- Hf2PdCu3Al2 (space group P3m1, No. 156): r2SCAN meta-GGA resistivity times mean free path along worst axis 43.6 ×10⁻¹⁶ Ω m²
- Nb5RhIr4 (space group P4/mmm, No. 123): r2SCAN meta-GGA resistivity times mean free path along worst axis 8.60 ×10⁻¹⁶ Ω m²
- Pd2AuGe4 (space group R-3m, No. 166): r2SCAN meta-GGA resistivity times mean free path along worst axis 15.3 ×10⁻¹⁶ Ω m²
- Ni3TeO8 (space group P2, No. 3): r2SCAN+U resistivity times mean free path along worst axis 603 ×10⁻¹⁶ Ω m², spin polarisation of current 100 %
- YMg5Sn6 (space group C2/m): r2SCAN meta-GGA resistivity times mean free path along worst axis 38.9 ×10⁻¹⁶ Ω m²
- Co2RuGa4 (space group I4/mmm, No. 139): r2SCAN meta-GGA resistivity times mean free path along worst axis 22.5 ×10⁻¹⁶ Ω m², spin polarisation of current -11 %
- Ba3Si (space group Pnma, No. 62): r2SCAN+rVV10 resistivity times mean free path along worst axis 192 ×10⁻¹⁶ Ω m²
- Sr2MgPd4Ge3 (space group P-4m2, No. 115): r2SCAN meta-GGA resistivity times mean free path along worst axis 24.1 ×10⁻¹⁶ Ω m²